Simulation summary

Calculations on tetragonal lanthanum rhodium germanide (LaRhGe) (space group P4/nmm) with DFT-PBE yield a conventional cell volume (Z = 2) of 133.0 Å³ and a volume per atom of 22.16 Å³. With DFT-PBEsol, we obtain for YPt2Ga3 (space group P6/mmm) a conventional cell volume of 103.0 Å³ and a number of formula units Z of 1. With DFT-HSE06, we obtain for rhombohedral ordered Ga0.25Al0.75P0.75Sb0.25 (space group R3m) a conventional cell volume (hexagonal axes, 24 atoms) of 539.2 Å³. With r2SCAN+rVV10, we obtain for Cs2CeCl8 (space group C2/m) a conventional cell volume of 757.0 Å³ and a number of formula units Z of 2. Calculations on TiGeO3 (space group R-3) with DFT-r2SCAN yield a conventional cell volume (hexagonal axes, Z = 6) of 435.3 Å³. With r2SCAN+D3(BJ)-ATM, we obtain for monoclinic barium strontium copper oxide (BaSr2Cu3O6) (space group C2/m) a conventional cell volume (24 atoms) of 329.0 Å³ and a volume per atom of 13.71 Å³. Calculations on tetragonal BaCaHfZrO6 (space group I-4) with MACE-MPA-0 (machine-learned potential) yield a conventional cell volume of 284.6 Å³ and a number of formula units Z of 2. With DFT-r2SCAN, we obtain for Lu2ZrO4(SeO4) (space group I-42m) a conventional cell volume (24 atoms) of 282.7 Å³. With SevenNet-l3i5 (machine-learned potential), we obtain for orthorhombic gallium tantalum oxide (GaTaO4) (space group Cmc21) a conventional cell volume of 309.6 Å³, a number of atoms in the cell of 24 and a volume per atom of 12.90 Å³. Calculations on monoclinic SrMgAg2In2 intermetallic (space group C2/m) with DFT-PBEsol yield a conventional cell volume of 289.1 Å³ and a number of formula units Z of 2. With r2SCAN+rVV10, we obtain for trigonal W2SiS6 (space group P-3m1) a conventional cell volume of 163.1 Å³ and a number of atoms in the cell of 9. Calculations on hexagonal ErGdSn intermetallic (space group P63/mmc) with PBE+U yield a conventional cell volume of 166.0 Å³, a number of atoms in the cell of 6 and a volume per atom of 27.66 Å³.